First-principles data

tetragonal MnFeGa2(100) (space group I4/mmm); DFT-r2SCAN; work function φ 4.56 eV
orthorhombic MgSiN2 (space group Pna21), holes; r2SCAN with spin–orbit coupling; peak thermoelectric power factor per relaxation time at room temperature 16 ×10¹⁰ W/(m K² s); peak thermoelectric power factor per relaxation time at 600 K 38 ×10¹⁰ W/(m K² s); peak thermoelectric power factor per relaxation time at 900 K 50 ×10¹⁰ W/(m K² s)
Nb3W6TaMo2 (space group Immm); DFT-r2SCAN; mean atomic volume 16.4 Å^3/atom
monoclinic Cs3In3(PO4)4 (space group C2/c); DFT-r2SCAN; single-crystal elastic constant C46 2.6 GPa
monoclinic Sc6Ge2SbTe3 (space group C2/m); DFT-r2SCAN; rigidity modulus 45.4 GPa; modulus of elasticity 112 GPa; ν 0.24; crystal density 5.27 g cm⁻³; hydrostatic bulk modulus 70.5 GPa; universal anisotropy index A^U 0.41
CaV2O6 (space group C2/m), F on O's site, site 4i at 0.09 0 0.73; DFT-HSE06; E(+/0) - E_VBM 2.25 eV; E_CBM - E(+/0) 2.25 eV
PdPtCu4Zn6 (space group I4/mmm); DFT-r2SCAN; DOS near EF (about ±0.4 eV) 0.289 states/eV per atom
MgPt3O6 (space group Cmmm), C on O's site, site 8p at 0.21 0.37 0, in equilibrium with the phases into which the crystal would decompose; r2SCAN with HSE06 band edges (remark: further charges may be stable); formation energy (EF = Eg/2) 4.81 eV
triclinic MnInF3 (space group P-1); r2SCAN+U+rVV10; Vzz(Mn) -2.44 ×10²¹ V/m²; electric field gradient asymmetry η at the manganese nucleus 0.70; Mn quadrupolar coupling constant CQ (absolute value) 19.5 MHz; Mn NQR frequency ν_NQR (highest line) 5.42 MHz; Vzz(In) -7.26 ×10²¹ V/m²; electric field gradient asymmetry η at the indium nucleus 0.59
Ba(O2)F (space group Cm); DFT-r2SCAN; bulk modulus B0 30 GPa
cubic Mn3Co (space group Pm-3m); DFT-PBEsol (remark: doubtful); DOS near EF (about ±0.2 eV) 1.379 states/eV per atom; ⟨vF⟩ 2.869 10⁵ m/s; G_Hill 152.5 GPa; VRH Young's modulus 393.1 GPa; stiffness matrix element C11 418.2 GPa; stiffness matrix element C12 255.9 GPa
cubic Fe7CoN2 (space group Fm-3m); DFT-r2SCAN; volume scaling exponent of the magnetic moment 0.42; hydrostatic bulk modulus 208 GPa
rhombohedral Sc4CoPt2 (space group R-3m); DFT-r2SCAN; nearest-neighbour bond length d(Sc–Pt) 2.76 angstrom; nearest-neighbour bond length d(Sc–Co) 2.78 angstrom
orthorhombic Pd3Bi2 (space group Ibam); DFT-r2SCAN; average Pd Bader charge -0.32 e; average Bi Bader charge 0.48 e
orthorhombic BaTmAuTe3 (space group Cmcm); r2SCAN+rVV10; me* along a 0.32 m_e; electron effective mass along c 1.2 m_e; electron effective mass along b 1.7 m_e
triclinic C12H10Cl2N2O4Pd (space group P-1); r2SCAN+rVV10 shifted to the HSE06 gap; refractive index in the long-wavelength limit 1.86; electronic part of the relative permittivity (εel) 3.46; real part of the complex refractive index at 589 nm 1.92; static electronic birefringence 0.379; birefringence Δn at 589 nm 0.439; Abbe number 17
orthorhombic BaAu2SiS4 (space group I222); r2SCAN+rVV10; vibrational free energy at 50 K 37 meV per atom; vibrational free energy at 100 K 31 meV per atom; vibrational free energy at 200 K 9 meV per atom; vibrational free energy at 298 K -23 meV per atom; vibrational free energy at 600 K -162 meV per atom; vibrational free energy at 1000 K -405 meV per atom
cubic AcCrO3 (space group Pm-3m); DFT-PBEsol; formation energy -2.85 eV per atom
orthorhombic Ga2Al2As2O9 (space group Pbam); DFT-r2SCAN; average Ga Bader charge 2.00 e; average Al Bader charge 2.59 e; average As Bader charge 1.84 e; average O Bader charge -1.43 e
tetragonal AgCd2GaSe4 (space group I-42m), silver vacancy defect (Vac_Ag); DD-RSH-CAM (remark: further charges may be stable); E(+/-) - E_VBM 0.25 eV; E_CBM - E(+/-) 1.69 eV
trigonal CaMn2As2 (space group P-3m1); DFT-r2SCAN; Mn quadrupolar coupling constant CQ (absolute value) 9.03 MHz; Mn NQR frequency ν_NQR (highest line) 2.71 MHz; Vzz(As) -0.57 ×10²¹ V/m²; electric field gradient asymmetry η at the arsenic nucleus 0.00; As quadrupolar coupling constant CQ (absolute value) 4.30 MHz; As NQR frequency ν_NQR (highest line) 2.15 MHz
HfTa2Nb2C5 (space group C2/m), N substituting for C (next to 1 Hf, 2 Nb and 3 Ta), 1 in 15; DFT-r2SCAN; cell parameter a 10.05 angstrom; b lattice parameter 4.499 angstrom; unit-cell parameter c 7.105 angstrom; avg. dopant–NN distance (6 neighbors) 2.299 angstrom; ΔV_atom/V_atom -0.211 %
tetragonal CaZnAs2 (space group P4/nmm); DFT-r2SCAN; volume-specific absorption cross-section σ_abs/V of a small sphere in H₂O (400–700 nm) 13 μm²/μm³; volume-specific absorption cross-section σ_abs/V of a small sphere in H₂O (700–1350 nm) 9.3 μm²/μm³
rhombohedral RbOsF6 (space group R-3m); r2SCAN shifted to the HSE06 gap; direct absorption onset at α = 1 μm⁻¹ 3.83 eV; theoretical optical absorption onset relative to Eg 0.00 eV; direct absorption onset at α = 10 μm⁻¹ 3.86 eV; optical absorption coefficient for vertical transitions at a wavelength of 589 nm 0.00 per μm; η_max of an ideal 0.5 μm thick solar cell (direct transitions only) 0.1 %
monoclinic GaAl7N8 (space group Cm), silicon incorporated on the aluminum sublattice (Si_Al), 4b site (0.25, 0.25, 0.5), under growth conditions most favorable to the defect; r2SCAN with HSE06 band edges (remark: further charges may be stable); E_f(q = +1, EF = E_VBM) -2.72 eV; E_f(q = -1, EF = E_VBM) 8.24 eV
Al2AsBi (space group I-42d), (110) surface, 8.5 Å film; rev-vdW-DF2; surface ionisation energy 4.95 eV
monoclinic silver(I) oxalate (space group P2_1/c); DFT-HSE06; theoretical smallest direct band-gap energy Eg,dir 4.06 eV; theoretical band gap with SOC 3.99 eV
orthorhombic YZn (space group Pnma); DFT-r2SCAN; rigidity modulus 32.5 GPa; modulus of elasticity 83.2 GPa; ν 0.28; crystal density 5.48 g cm⁻³; hydrostatic bulk modulus 62.3 GPa; universal anisotropy index A^U 0.93 [measured: YZn (Pm-3m): bulk modulus 62 GPa]
orthorhombic Sn2S3(001)/rhombohedral Ca2PI(0001) interface; r2SCAN+rVV10; W_sep 0.15 J/m2; shortest interatomic distance across the interface 3.41 angstrom; interface dipole potential 0.32 eV
trigonal RbSrLaBr6 (space group P-31c); r2SCAN with spin–orbit coupling; SOC-induced valence-band spin splitting 0.00 meV; linear spin-splitting coefficient for holes 0.00 eV Å; spin splitting of the conduction band 0.00 meV; conduction-band spin-splitting coefficient α 0.00 eV Å
orthorhombic NiGe(011)/rutile-type IrO2(101) interface; r2SCAN+rVV10; W_sep 1.78 J/m2; shortest interatomic distance across the interface 1.80 angstrom; ΔΦ (NiGe relative to IrO2) -0.623 eV
Sn6H16O4P2 (space group P-1), +0.75% biaxial strain in the (100) plane; DFT-r2SCAN; harmonic mean of the directional hole effective masses 1.381 m_e